Within r2SCAN, Hf₇Zr₈OsO₃₂ (#1) is found to have a cell volume of 541.9 Å³, a number of atoms in the cell of 48 and a volume per atom of 11.29 Å³.